First-principles data

r2SCAN meta-GGA predicts that SrPtGa (Pnma) has a λ at the reflectance dip of 460 nm and a reflectance at the local minimum of the reflection spectrum of 43 %.
r2SCAN meta-GGA gives Ta10W (C2/m) a λ at the reflectance dip of 560 nm and a reflectance at the local minimum of the reflection spectrum of 39 %.
r2SCAN meta-GGA gives CaMg2Au2In2 (R-3m) a λ at the reflectance dip of 540 nm and a reflectance at the local minimum of the reflection spectrum of 44 %.
r2SCAN meta-GGA gives Pd4GeSi3 (Pm) a λ at the reflectance dip of 740 nm and a reflectance at the local minimum of the reflection spectrum of 48 %.